| formula | symmetry | system | functional | remark | result |
|---|---|---|---|---|---|
| Se1 Th1 | Fm-3m | - | r2SCAN+rVV10 | metallic, and in good metals electrons carry most of the heat | electronic thermal conductivity at room temperature from the Wiedemann–Franz law (PBEsol+SOC) 52 W/(m K); B/G 3.57; longitudinal wave velocity 3.91 km/s; transverse elastic wave velocity vt 1.77 km/s; average sound speed v_avg 1.99 km/s; θ_Debye 200 K; lower limit of lattice thermal conductivity 0.47 W/(m K) |
| Ga1 In3 Mg2 O12 Zn4 | Pm | - | LDA | - | ΔHf -2.07 eV per atom |
| solid solution of rhodium in aluminum at a temperature of 600 K | - | - | r2SCAN | - | intergranular segregation free energy -0.479 eV; minimum segregation energy -0.704 eV; volume change per dissolved impurity atom -6.88 Å3 |
| Al3 Ba1 Si1 | I4mm | - | r2SCAN | - | ε″ (interband, 3 eV) 18; ε″ (interband, 5 eV) 4.8 |
| La1 Pt1 Rh1 | Imma | - | r2SCAN | - | La-site field-gradient asymmetry parameter 1; La quadrupolar coupling magnitude 7.80 MHz; frequency of the uppermost La NQR line 1.49 MHz; Vzz at the Rh nucleus -9.09 ×10²¹ V/m²; Rh-site field-gradient asymmetry parameter 0.04 |
| pyrite-type PtP2 | Pa-3 | As_P center, growth conditions most conducive to defect formation | r2SCAN with HSE06 band edges | - | E_form (EF at midgap) 0.18 eV |
| Ir1 La6 Te5 | C2/m | - | r2SCAN+rVV10 | - | bulk resistivity times mean free path along the axis where the product is largest 60.5 ×10⁻¹⁶ Ω m²; transport spin polarization Pt -10 % |
| RbAg3S2 | C2/m | Ba on Rb's site, in the growth that favours it most | r2SCAN with HSE06 band edges | - | energy of formation for net charge +1 with the electron chemical potential at the VBM -0.06 eV; energy of formation for net charge 0 with the electron chemical potential at the VBM 1.06 eV |
| Pa1 Se4 Tl4 | C2/m | - | r2SCAN+rVV10 | - | effective electron mass in the b direction 0.68 mₑ; conduction-band effective mass along the [10−1] axis 1.1 mₑ; electron effective mass along a direction 19° from [101] 2.4 mₑ |
| Na2 O6 Os1 Y1 | P2_1/c | - | r2SCAN | - | D(EF) with spin-orbit interaction 0.30 per eV per atom; atomisation energy per atom including spin-orbit effects 5.17 eV per atom |
| Hg1 Nb2 Te4 | P3m1 | - | r2SCAN+rVV10 | with spin-orbit coupling | energy above the convex hull of competing phases 51 meV per atom |
| C1 Pt1 Zr3 | Cmcm | - | r2SCAN | - | abs. cross section per particle volume (small sphere in water, 400–700 nm) 19 μm²/μm³; abs. cross section per particle volume (small sphere in water, 700–1350 nm) 4.8 μm²/μm³ |
| ordered NbW0.5Mo1.5 | Cmm2 | - | PBEsol+DMFT | - | long-time d-shell moment in the paramagnet (maximum over sites) 0.088 μB; instantaneous d-shell moment (maximum over sites) 1.756 μB; quasiparticle mass enhancement 1/Z 1.084 |
| Al1 B2 Ru2 | I4/mmm | - | r2SCAN | - | ⟨q_Bader⟩(Ru) -1.06 e; ⟨q_Bader⟩(Al) 1.91 e; ⟨q_Bader⟩(B) 0.10 e |
| HgCN2 | P21/c | at 8 GPa | HSE06 | - | calculated min. direct gap 2.910 eV |
| low quartz (SiO2) | - | V_O center | HSE06 | - | metastable (1+/2+) charge transition level above the VBM 3.26 eV; metastable (1+/2+) charge transition level below the CBM 4.52 eV; metastable (0/1+) charge transition level above the VBM 1.64 eV; metastable donor ionization energy (0/1+) 6.14 eV |
| Al5 As2 Ga3 P6 | Pm | - | r2SCAN | - | a-axis length 9.550 angstrom; lattice parameter b 3.902 angstrom; c 9.553 angstrom |
| Ba3 Ga4 O9 | P-1 | - | HSE06 | - | n-type Fermi surface complexity factor Nv*K* from HSE06 1; minimum eigenvalue of the electron effective mass tensor at the HSE06 level 0.37 mₑ; HSE06 electron effective mass along the heaviest direction 0.41 mₑ; smallest HSE06 direct gap between the first and second conduction bands near the band edge 1.64 eV; assured n-type complexity factor calculated with the HSE06 hybrid functional 1; assured HSE06 electron DOS effective mass 0.39 mₑ |
| amorphous Si5B20C75 (at.%, density 2.945 g/cm³) | - | - | r2SCAN+rVV10 | a learned potential made the glass; this method failed its lab check; its conductivities tend to be low | harmonic (Allen-Feldman) thermal conductivity at 600 K 2.68 W/(m K) |
| Mo1 Re1 Se4 | Cmmm | - | r2SCAN | - | volume per atom 21.2 Å³ per atom |
| amorphous Mg0.55Si0.37Ti0.08O0.786N0.442 | - | - | HSE06 | a learned potential made the glass | calculated electronic gap counting tail states 3.674 eV |
| Mn3 O12 P3 Pb1 | Imma | - | r2SCAN+U | - | ΔE_hull 0.0 meV per atom; calculated density 4.56 g/cc; DFT+SOC formation energy -2.340 eV per atom |
| Ag2 S4 Sc1 Y1 | P2/m | - | r2SCAN shifted to the HSE06 gap | - | refractive index in the long-wavelength limit 2.61; electronic dielectric constant 6.79; index of refraction at 589 nm 2.80; double refraction at long wavelengths 0.100; optical birefringence at 589 nm 0.142; direct absorption onset at α = 1 μm⁻¹ 2.97 eV |
| Cu1 Ti3 | Fm-3m | - | PBEsol | - | lowest ω_opt(Γ) (< 0 if imaginary) 179.8 1/cm |
| β-Ga2O3 | C2/m | Ga_i–S_O complex | HSE06 | S_O–Ga_i(+3) may not be converged | binding energy Eb (positive if bound) for Fermi energy at mid-gap 0.36 eV |
| Ni2CuZn | Cm | - | r2SCAN | - | Drude plasma energy ħΩ_p 5.25 eV; Fermi velocity vF (rms) 4.38 ×10⁵ m/s; figure of merit ρ0λ 8.13 ×10⁻¹⁶ Ω m²; minimum unscreened plasma frequency 5.10 eV; plasma frequency along the direction where it is highest 5.52 eV; resistivity–mean free path product along the best axis 6.69 ×10⁻¹⁶ Ω m² |
| Ge7 S8 Tl2 | P2_1/c | - | vdW-DF3-opt2 | - | calculated ΔE (lowest direct gap − fundamental gap, free-standing 1L) 0.10 eV; ionisation energy of a free-standing layer 4.07 eV; vacuum level difference across the freestanding monolayer 0.00 eV; calculated bandgap difference ΔEg (isolated layer minus bulk crystal) 0.41 eV; net sheet magnetisation of a free-standing layer 0 μB per nm² |
| Au4 Ca1 Ga3 Sr2 | P-4m2 | - | r2SCAN | - | Young's modulus 47.4 GPa; Poisson ratio 0.37; calculated density 8.68 g/cc; bulk modulus of elasticity 61.2 GPa; longitudinal wave velocity 3.12 km/s; transverse elastic wave velocity vt 1.41 km/s |
| S1 Se2 Sn5 Te2 | R3m | - | r2SCAN | doubtful: this method may have relaxed the cell to another structure than the given one | lowest ω_opt(Γ) (< 0 if imaginary) 29.38 1/cm |
| As2 S4 Sr1 | P1 | - | r2SCAN+rVV10 | - | shear elastic modulus 9.8 GPa; Young's modulus 26.1 GPa; Poisson ratio 0.33; calculated density 3.41 g/cc; bulk modulus of elasticity 24.5 GPa; AU 5.4 |
| Ag1 Ti2 | I4/mmm | under uniaxial strain of -2% in the [100] direction | HSE06 | - | electronic DOS in a window of about ±0.2 eV centered on the Fermi energy 0.426 states/eV per atom; average vF 4.948 10⁵ m/s; strain-induced change in total energy 3.004 meV per atom; uniaxial stress (+ tensile, − compressive) -2.986 GPa |
| F6 Mo1 Zn1(11-20) | R-3 | t_film = 5.2 Å | HSE12s | - | surface electron affinity 4.14 eV |